First-principles data

Formula; Space group; Theory; Result
Lu3Pd2In3; P-62m; r2SCAN; "shear modulus G 37 GPa; modulus of elasticity in tension 98 GPa"
rhombohedral CuSc₂SbO₆; #146; r2SCAN; "shear modulus G 53.8 GPa; modulus of elasticity in tension 143 GPa; Poisson's ratio ν 0.33; ρ_calc 5.15 g cm⁻³; hydrostatic bulk modulus 137 GPa; universal anisotropy index A^U 0.29"
rhombohedral tantalum vanadium oxide TaV₃O₆; #146; r2SCAN+U+rVV10; "shear modulus G 91 GPa; modulus of elasticity in tension 236 GPa"
V3As2O9; P21; r2SCAN+U; "shear modulus G 34 GPa; modulus of elasticity in tension 82 GPa"
Mg2CoF6; R3; r2SCAN+U; "shear modulus G 35.7 GPa; modulus of elasticity in tension 90.9 GPa; Poisson's ratio ν 0.27; ρ_calc 3.42 g cm⁻³; hydrostatic bulk modulus 66.9 GPa; universal anisotropy index A^U 0.09"
monoclinic Zr₄GeAs₇; #6; r2SCAN; "shear modulus G 77.2 GPa; modulus of elasticity in tension 190 GPa; Poisson's ratio ν 0.23; ρ_calc 6.96 g cm⁻³; hydrostatic bulk modulus 117 GPa; universal anisotropy index A^U 0.16"
cubic manganese indium chromium selenide MnInCr₄Se₈; #216; r2SCAN; "shear modulus G 23.1 GPa; modulus of elasticity in tension 62.3 GPa; Poisson's ratio ν 0.35; ρ_calc 5.32 g cm⁻³; hydrostatic bulk modulus 68.7 GPa; universal anisotropy index A^U 1.3"
LaRu2As2; I4/mmm; r2SCAN; "shear modulus G 56.1 GPa; modulus of elasticity in tension 144 GPa; Poisson's ratio ν 0.28; ρ_calc 8.55 g cm⁻³; hydrostatic bulk modulus 97.0 GPa; universal anisotropy index A^U 1.4"
orthorhombic neodymium tantalum oxide Nd₃TaO₇; #63; r2SCAN; "shear modulus G 82.3 GPa; modulus of elasticity in tension 207 GPa; Poisson's ratio ν 0.26; ρ_calc 7.63 g cm⁻³; hydrostatic bulk modulus 136 GPa; universal anisotropy index A^U 0.31"
K2MgAu9; Pmmm; r2SCAN; "shear modulus G 29 GPa; modulus of elasticity in tension 77 GPa"
orthorhombic strontium manganese aluminum telluride Sr₂MnAlTe₅; #36; r2SCAN+rVV10; "shear modulus G 13.4 GPa; modulus of elasticity in tension 34.3 GPa; Poisson's ratio ν 0.28; ρ_calc 5.18 g cm⁻³; hydrostatic bulk modulus 23.6 GPa; universal anisotropy index A^U 1.4"
monoclinic Ba₂Ag(BO₃)₂; #12; r2SCAN; "shear modulus G 27.2 GPa; modulus of elasticity in tension 71.9 GPa; Poisson's ratio ν 0.32; ρ_calc 5.28 g cm⁻³; hydrostatic bulk modulus 58.4 GPa; universal anisotropy index A^U 1.5"